Simulation summary

Compound	Functional	Remark	E_c − E_F at the interface [eV]	E_F − E_v at the interface [eV]
LuMg(111) [Pm-3m]/Ba5Ta4O15(0001) [P-3m1]	r2SCAN+rVV10 with HSE06 band edges	this method failed a lab check: a barrier's change between two metals on one substrate	0.52	3.83
Mg(0001) [P63/mmc]/BaTiO3(11-20) [R3m]	r2SCAN+rVV10 with HSE06 band edges	this method failed a lab check: a barrier's change between two metals on one substrate	0.212	3.45